Simulation summary

Task: estimate the DFT-r2SCAN result for Y$_2$Bi$_2$O$_7$ (yttrium bismuth oxide) (P2$_1$).
Answer: electron density-of-states effective mass 5.6 m₀, CB effective density of states at 300 K 3.3e+20 per cm³, energy difference between the first and second conduction bands 0.21 eV, effective mass of a hole (m*$_h$) 11 m₀, m$_h$* (DOS) 15 m₀ and hole effective density of states (Nv) at 300 K 1.5e+21 per cm³

Q: What does DFT-r2SCAN give for sulvanite-type copper vanadium selenide?
A: The electron density-of-states effective mass is 4.1 m₀, the CB effective density of states at 300 K is 2.1e+20 per cm³, the energy difference between the first and second conduction bands is 0.05 eV, the effective mass of a hole (m*$_h$) is 0.76 m₀, the m$_h$* (DOS) is 1.8 m₀ and the hole effective density of states (Nv) at 300 K is 6.2e+19 per cm³.

Q: What does r²SCAN+rVV10 give for Cs$_3$NaBe$_2$Cl$_8$ (cesium sodium beryllium chloride) (P-3m1)?
A: The electron density-of-states effective mass is 0.41 m₀, the CB effective density of states at 300 K is 6.5e+18 per cm³, the energy difference between the first and second conduction bands is 0.58 eV, the effective mass of a hole (m*$_h$) is 8.4 m₀, the m$_h$* (DOS) is 11 m₀ and the hole effective density of states (Nv) at 300 K is 9.1e+20 per cm³.

Task: estimate the r²SCAN+rVV10 result for Na$_2$SrCeCl$_8$ (sodium strontium cerium chloride) (P2/m).
Answer: electron density-of-states effective mass 36 m₀, CB effective density of states at 300 K 5.3e+21 per cm³, energy difference between the first and second conduction bands 0.15 eV, effective mass of a hole (m*$_h$) 3.5 m₀, m$_h$* (DOS) 7.3 m₀ and hole effective density of states (Nv) at 300 K 5e+20 per cm³

Task: estimate the r²SCAN+U result for CuCr$_2$PaO$_8$ (copper chromium protactinium oxide) (I-4m2).
Answer: electron density-of-states effective mass 2.0 m₀, CB effective density of states at 300 K 7e+19 per cm³, separation between the lowest conduction band and the next one of the same spin 0.10 eV, effective mass of a hole (m*$_h$) 11 m₀, m$_h$* (DOS) 6.5 m₀ and hole effective density of states (Nv) at 300 K 4.2e+20 per cm³

Q: What does r²SCAN+rVV10 give for Mg(N$_3$)$_2$·6H$_2$O (Fmmm)?
A: The electron density-of-states effective mass is 4.0 m₀, the CB effective density of states at 300 K is 2e+20 per cm³, the energy difference between the first and second conduction bands is 0.09 eV, the effective mass of a hole (m*$_h$) is 6.2 m₀, the m$_h$* (DOS) is 7.6 m₀ and the hole effective density of states (Nv) at 300 K is 5.2e+20 per cm³.

Task: estimate the DFT-r2SCAN result for K$_2$PaOsO$_6$ (potassium protactinium osmium oxide) (Fm-3m).
Answer: electron density-of-states effective mass 2.3 m₀, CB effective density of states at 300 K 8.6e+19 per cm³, separation between the lowest conduction band and the next one of the same spin 0.44 eV, effective mass of a hole (m*$_h$) 1.2 m₀, m$_h$* (DOS) 2.5 m₀ and hole effective density of states (Nv) at 300 K 1e+20 per cm³

Task: estimate the DFT-r2SCAN result for InHf$_3$F$_{15}$ (indium hafnium fluoride) (R-3c).
Answer: electron density-of-states effective mass 1.8 m₀, CB effective density of states at 300 K 6.2e+19 per cm³, energy difference between the first and second conduction bands 0.06 eV, effective mass of a hole (m*$_h$) 21 m₀, m$_h$* (DOS) 21 m₀ and hole effective density of states (Nv) at 300 K 2.4e+21 per cm³

Task: estimate the DFT-r2SCAN result for palladium dioxide (PdO$_2$) (Pnnm).
Answer: electron density-of-states effective mass 4.7 m₀, CB effective density of states at 300 K 2.6e+20 per cm³, energy difference between the first and second conduction bands 0.00 eV, effective mass of a hole (m*$_h$) 1.5 m₀, m$_h$* (DOS) 2.7 m₀ and hole effective density of states (Nv) at 300 K 1.1e+20 per cm³

Task: estimate the r²SCAN+rVV10 result for NaCsAsH (P3m1).
Answer: electron density-of-states effective mass 0.30 m₀, CB effective density of states at 300 K 4.2e+18 per cm³, energy difference between the first and second conduction bands 1.15 eV, effective mass of a hole (m*$_h$) 1.9 m₀, m$_h$* (DOS) 3.4 m₀ and hole effective density of states (Nv) at 300 K 1.6e+20 per cm³

Q: What does DFT-r2SCAN give for ZnInCrS$_4$ (zinc indium chromium sulfide) (Imma)?
A: The electron density-of-states effective mass is 1.5 m₀, the CB effective density of states at 300 K is 4.7e+19 per cm³, the separation between the lowest conduction band and the next one of the same spin is 0.00 eV, the effective mass of a hole (m*$_h$) is 1.2 m₀, the m$_h$* (DOS) is 2.0 m₀ and the hole effective density of states (Nv) at 300 K is 7.3e+19 per cm³.

Task: estimate the DFT-r2SCAN result for lead bismuth oxyiodide (PbBiO$_2$I) (I4mm).
Answer: electron density-of-states effective mass 0.48 m₀, CB effective density of states at 300 K 8.5e+18 per cm³, energy difference between the first and second conduction bands 2.05 eV, effective mass of a hole (m*$_h$) 1.4 m₀, m$_h$* (DOS) 8.1 m₀ and hole effective density of states (Nv) at 300 K 5.7e+20 per cm³

Q: What does r²SCAN+rVV10 give for Al$_3$AgAs$_2$Te$_2$ (P-4m2)?
A: The electron density-of-states effective mass is 0.71 m₀, the CB effective density of states at 300 K is 1.5e+19 per cm³, the energy difference between the first and second conduction bands is 0.19 eV, the effective mass of a hole (m*$_h$) is 0.71 m₀, the m$_h$* (DOS) is 4.1 m₀ and the hole effective density of states (Nv) at 300 K is 2.1e+20 per cm³.

Q: What does DFT-r2SCAN give for Ag$_3$SeF (P2$_1$/c)?
A: The electron density-of-states effective mass is 0.50 m₀, the CB effective density of states at 300 K is 8.8e+18 per cm³, the energy difference between the first and second conduction bands is 0.15 eV, the effective mass of a hole (m*$_h$) is 0.70 m₀, the m$_h$* (DOS) is 0.98 m₀ and the hole effective density of states (Nv) at 300 K is 2.4e+19 per cm³.

Task: estimate the r²SCAN+rVV10 result for PbK$_2$I$_2$F$_2$ (I4/mmm).
Answer: electron density-of-states effective mass 1.1 m₀, CB effective density of states at 300 K 3.1e+19 per cm³, energy difference between the first and second conduction bands 0.06 eV, effective mass of a hole (m*$_h$) 1.3 m₀, m$_h$* (DOS) 2.4 m₀ and hole effective density of states (Nv) at 300 K 9.2e+19 per cm³

Task: estimate the r²SCAN+rVV10 result for CsCeZnTe$_3$ (cesium cerium zinc telluride) (Cmcm).
Answer: electron density-of-states effective mass 18 m₀, CB effective density of states at 300 K 1.9e+21 per cm³, separation between the lowest conduction band and the next one of the same spin 0.00 eV, m$_h$* (DOS) 29 m₀, hole effective density of states (Nv) at 300 K 3.8e+21 per cm³ and energy separation to the next valence band of the same spin 0.00 eV

Task: estimate the r²SCAN+U result for Sr3Ti2VO9 (C2/m).
Answer: electron density-of-states effective mass 2.0 m₀, CB effective density of states at 300 K 6.9e+19 per cm³, separation between the lowest conduction band and the next one of the same spin 0.04 eV, effective mass of a hole (m*$_h$) 3.2 m₀, m$_h$* (DOS) 5.0 m₀ and hole effective density of states (Nv) at 300 K 2.8e+20 per cm³

Task: estimate the DFT-r2SCAN result for Li$_4$PoO$_4$ (Cmcm).
Answer: electron density-of-states effective mass 2.1 m₀, CB effective density of states at 300 K 7.9e+19 per cm³, energy difference between the first and second conduction bands 0.20 eV, effective mass of a hole (m*$_h$) 1.8 m₀, m$_h$* (DOS) 1.8 m₀ and hole effective density of states (Nv) at 300 K 6.2e+19 per cm³

Task: estimate the r²SCAN+U result for BaNiCo$_3$O$_8$ (barium nickel cobalt oxide) (R-3m).
Answer: electron density-of-states effective mass 3.1 m₀, CB effective density of states at 300 K 1.4e+20 per cm³, separation between the lowest conduction band and the next one of the same spin 0.48 eV, energy offset to the CBM of the other spin channel 0.97 eV, effective mass of a hole (m*$_h$) 0.68 m₀ and m$_h$* (DOS) 1.0 m₀

Task: estimate the r²SCAN+rVV10 result for Hg$_7$P$_4$Br$_6$ (P2$_1$/c).
Answer: electron density-of-states effective mass 0.53 m₀, CB effective density of states at 300 K 9.7e+18 per cm³, energy difference between the first and second conduction bands 0.28 eV, effective mass of a hole (m*$_h$) 2.4 m₀, m$_h$* (DOS) 3.8 m₀ and hole effective density of states (Nv) at 300 K 1.9e+20 per cm³

Q: What does DFT-r2SCAN give for Sr5(BO3)3F (Pnma)?
A: The electron density-of-states effective mass is 0.54 m₀, the CB effective density of states at 300 K is 1e+19 per cm³, the energy difference between the first and second conduction bands is 0.48 eV, the effective mass of a hole (m*$_h$) is 14 m₀, the m$_h$* (DOS) is 13 m₀ and the hole effective density of states (Nv) at 300 K is 1.2e+21 per cm³.

Task: estimate the r²SCAN+U result for monoclinic perovskite bismuth manganite (C2/c).
Answer: electron density-of-states effective mass 1.6 m₀, CB effective density of states at 300 K 5.2e+19 per cm³, separation between the lowest conduction band and the next one of the same spin 0.49 eV, energy offset to the CBM of the other spin channel 1.61 eV, effective mass of a hole (m*$_h$) 1.0 m₀ and m$_h$* (DOS) 1.3 m₀

Task: estimate the r²SCAN+U result for Fe$_{14}$O$_{15}$ (iron oxide) (P-1).
Answer: electron density-of-states effective mass 28 m₀, CB effective density of states at 300 K 3.6e+21 per cm³, separation between the lowest conduction band and the next one of the same spin 0.00 eV, m$_h$* (DOS) 31 m₀, hole effective density of states (Nv) at 300 K 4.4e+21 per cm³ and energy separation to the next valence band of the same spin 0.00 eV

Q: What does r²SCAN+rVV10 give for ytterbium(II) iodide (YbI$_2$) (P-3m1)?
A: The electron density-of-states effective mass is 1.7 m₀, the CB effective density of states at 300 K is 5.5e+19 per cm³, the energy difference between the first and second conduction bands is 1.72 eV, the effective mass of a hole (m*$_h$) is 39 m₀, the m$_h$* (DOS) is 39 m₀ and the hole effective density of states (Nv) at 300 K is 6e+21 per cm³.